Simulation summary

F-43m GaAs(110) on Fm-3m SrTe(100), fit 2 by r²SCAN+rVV10 with HSE06 band edges -> valence offset (film less substrate) 0.401 eV, conduction offset (film less substrate) -0.490 eV
Ba1 Pd1 Te3 Th1 [#63] by r²SCAN+rVV10 -> volume 32 Å³ per atom